According to HSE06, cubic CaBeSi in F$\bar{4}$3m has a calculated E$_{g}$^dir of 1.976 eV.
At the r2SCAN level, SrCaAg2AsP in P-3m1 (+3% biaxial strain in the (0001) plane) shows a calculated E$_{g}$^dir of 0.165 eV.
According to HSE06, rhombohedral GeSn$_{2}$S$_{3}$Se$_{3}$ in R3 (fixed HfSn$_{2}$S$_{3}$Se$_{3}$ cell) has a calculated E$_{g}$^dir of 1.641 eV.
According to GW (G0W0@HSE06), Ba2TiGeO6 in P4/mmm (on the lattice of Ba2ZrGeO6) has a calculated E$_{g}$^dir of 3.889 eV and a median optical transition energy E$_{med}$ of 9.371 eV.